Simulation summary

According to r2SCAN, KAcPd2O4 (P4/mmm, No. 123) has a magnetic moment of 0.00 μ_B/atom.
At the r2SCAN+rVV10 level, ClOF3 (Cm) shows a magnetic moment of 0.00 μ_B/atom.
According to r2SCAN+rVV10, cadmium silicon phosphide (Pmc21, No. 26) has a magnetic moment of 0.00 μ_B/atom.
According to PBE, rubidium auride (F-43m, No. 216) has a magnetic moment of 0.00 μ_B/atom.
According to r2SCANh, PbCdP2Se6 (P21, No. 4) has a magnetic moment of 0.00 μ_B/atom.
According to LDA (VWN), Li3Ni3AgO8 (R-3m, No. 166) has a magnetic moment of 0.18 μ_B/atom.
According to rev-vdW-DF2, Rb2LiAlH6 (Fm-3m, No. 225) has a magnetic moment of 0.00 μ_B/atom.
At the r2SCAN level, Pb3InS3Br (P3m1, No. 156) shows a magnetic moment of 0.00 μ_B/atom.
At the r2SCAN+rVV10 level, Au3GaSb2 (P-62m, No. 189) shows a magnetic moment of 0.00 μ_B/atom.
At the PBE level, tungsten aluminum boride (Cmcm, No. 63) shows a magnetic moment of 0.00 μ_B/atom.
According to r2SCAN, Y2MgH3 (P4/nmm) has a magnetic moment of 0.00 μ_B/atom.
At the r2SCAN+rVV10 level, VCl2·2H2O (P21, No. 4) shows a magnetic moment of 0.00 μ_B/atom.
According to r2SCAN, CsTiO(PO4) (P-3, No. 147) has a magnetic moment of 0.00 μ_B/atom.
At the r2SCAN level, LiPtCd2 (Fm-3m, No. 225) shows a magnetic moment of 0.00 μ_B/atom.
According to r2SCAN, Sr2WO5 (Pna21, No. 33) has a magnetic moment of 0.00 μ_B/atom.
According to r2SCAN, Rb2MnCrO4 (I-4, No. 82) has a magnetic moment of 0.38 μ_B/atom.
At the r2SCAN level, LaCuSeS (P21/c, No. 14) shows a magnetic moment of 0.00 μ_B/atom.
At the r2SCAN+U level, BaMnSi2O6 (I4/m) shows a magnetic moment of 0.00 μ_B/atom.
According to r2SCAN+rVV10, KAuBr4 (I4/mcm, No. 140) has a magnetic moment of 0.00 μ_B/atom.
At the r2SCAN level, Rb8Hf4AsF21 (P3m1, No. 156) shows a magnetic moment of 0.00 μ_B/atom.
According to r2SCAN, BaAl2 (I41/amd, No. 141) has a magnetic moment of 0.28 μ_B/atom.
At the r2SCAN level, Gd3RhIr2Sn3 (P-62m, No. 189) shows a magnetic moment of 0.00 μ_B/atom.
According to HSEsol, NaCuS (P63/mmc, No. 194) has a magnetic moment of 0.00 μ_B/atom.
According to r2SCAN, CaAu (Cmcm, No. 63) has a magnetic moment of 0.00 μ_B/atom.